Simulation summary

When trigonal PuSrTlBr6 [P-31c] is calculated with r2SCAN+rVV10, the computed least direct gap is 1.09 eV and the computed band gap with spin-orbit coupling is 0.93 eV.

When tetragonal TcRb2I5Br [I4mm] is calculated with r2SCAN+rVV10, the formation energy is -0.99 eV/atom.

When monoclinic MnAgO2 [C2/m] (+1% biaxial strain in the (100) plane) is calculated with DFT (PBEsol) (remark: not the ground state), the lowest optical phonon at the zone centre (negative if imaginary) is 82.09 cm⁻¹.

When the O self-interstitial (O_i) in a-O0.6667Hf0.3333 (mean over sites) is calculated with hybrid DFT (HSE06) (remark: this method failed its lab check; a learned potential made the glass), the transition level above valence band (0/-2) is 1.84 eV and the transition level below conduction band (0/-2) is 3.78 eV.

We ran DFT (r2SCAN) on rhombohedral Y3O3Se [R-3] and found that its distance to the next valence band is 2.73 eV.

When neutral Fe on the Mn site (Fe_Mn) in rhombohedral FeCr3Mn2O8 [R-3m] (28-atom cell) is calculated with MS0 (remark: doubtful: the moment doesn't fit the electron count, so bands are partly filled on this k-mesh), the computed widest gap near the Fermi level is 0.871 eV and the computed gap between filled and empty levels is 0.000 eV.

We ran PET-OMAD-S (machine-learned potential) on a neutral Ga vacancy (site 6 of 6) in InGa6P2As5 [Cm] (42-atom cell, from the pure elements) and found that its formation energy is 2.95 eV.

When trigonal Ni2BiTe3 [P-3m1] is calculated with r2SCAN+rVV10, the electrons per atom (filled shells, Te 5s) is 1.9, the band centre from the Fermi level (filled shells, Te 5s) is -11.87 eV, the electrons per atom (filled shells, Te 5p) is 4.2 and the band centre from the Fermi level (filled shells, Te 5p) is -3.70 eV.

We ran r2SCAN+SOC on CB electrons in rhombohedral terbium triformate (Tb(HCO2)3) [R3m] and found that its highest power factor over relaxation time (300 K) is 9.2 ×10¹⁰ W/(m K² s), its highest power factor over relaxation time (600 K) is 25 ×10¹⁰ W/(m K² s) and its highest power factor over relaxation time (900 K) is 41 ×10¹⁰ W/(m K² s).

When MgIn2Te2Se2 [C2] is calculated with HSE06+SOC, the undoped Seebeck coefficient with scattering by density of states (900 K) is -950 μV/K.

When the SiSe2(010)/Ba2ZrO4(001) heterojunction is calculated with r2SCAN+rVV10 with HSE06 band edges, the valence offset (film less substrate) is -0.978 eV and the conduction offset (film less substrate) is -2.93 eV.

When blödite-type Na2Ni(SO4)2·4H2O is calculated with r2SCAN+U and HSE06, the electronic permittivity is 2.30, the ionic permittivity is 3.16, the refractive index is 1.52, the birefringence is 0.005, the reflectance below the gap is 0.042 and the electronic polarisability is 17.5 Å³ per formula unit. When it is measured, the refractive index is 1.518 (at 589 nm, middle principal value).

We ran r2SCAN+rVV10 on monoclinic Hg2AsF6 [C2/m] and found that its plasma frequency is 3.45 eV, its rms Fermi velocity is 12.7 ×10⁵ m/s, its resistivity times mean free path is 52.4 ×10⁻¹⁶ Ω m², its lowest plasma frequency is 0.21 eV, its highest plasma frequency is 5.96 eV and its resistivity times mean free path along best axis is 17.5 ×10⁻¹⁶ Ω m².

When trigonal Pb2Cu2YBa [P-3m1] is calculated with DFT (r2SCAN), the volume is 26.4 Å³/atom.

When triclinic Bi8La10O27 [P1] is calculated with DFT (r2SCAN), the electronic permittivity by r2SCAN is 4.53.

We ran DFT (r2SCAN) on orthorhombic ordered BaTe0.2Se0.8 [Immm] and found that its hole mass (harmonic mean over directions) is 0.559 m_e.

We ran r2SCAN+rVV10 on monoclinic AgTe5 [Cm] and found that its electrons per atom (filled shells, Ag 4d) is 9.9, its band centre from the Fermi level (filled shells, Ag 4d) is -3.95 eV, its electrons per atom (filled shells, Te 5s) is 1.9, its band centre from the Fermi level (filled shells, Te 5s) is -11.12 eV, its electrons per atom (filled shells, Te 5p) is 4.1 and its band centre from the Fermi level (filled shells, Te 5p) is -2.78 eV.

When the orthorhombic V2SiO4(100) surface [Pnma] (top layer V, then 2 O) is calculated with r2SCAN+U, the empty surface states below conduction bottom is 0.92 eV and the tensile surface stress averaged over directions is -1.1 N/m.

We ran HSE06+SOC on AlAs0.9375Sb0.0625/GaAs0.75P0.25 on GaAs(001) and found that its electron barrier from the first layer into the second is 0.076 eV, its hole barrier from the first layer into the second is -0.348 eV, its computed first layer's gap is 1.778 eV and its computed second layer's gap is 1.506 eV.

We ran DFT-LDA on orthorhombic ordered Hf1.5Ti0.5Au3 [Amm2] (remark: doubtful: it includes the strain energy of another functional's geometry) and found that its formation energy is -0.54 eV/atom.

When hole transport in tetragonal ordered Mg0.25Zn0.75S [I-42m] is calculated with r2SCAN+SOC, the highest power factor over relaxation time (300 K) is 18 ×10¹⁰ W/(m K² s), the highest power factor over relaxation time (600 K) is 53 ×10¹⁰ W/(m K² s) and the highest power factor over relaxation time (900 K) is 87 ×10¹⁰ W/(m K² s).

We ran DFT (r2SCAN) on RbIn31 [I4/mmm] and found that its net magnetic moment is 0.00 μB/atom.

We ran r2SCAN+rVV10 with HSE06 band edges on SnSe(010) (Cmcm) covered by TaNi3(001) (remark: this method failed a lab check: a barrier's change between two metals on one substrate) and found that its electron barrier is -0.06 eV and its hole barrier is 0.55 eV.

When tetragonal AuNi3Hf2 [P4mm] is calculated with DFT (r2SCAN), the interband ε2 (3 eV) is 21 and the interband ε2 (5 eV) is 10.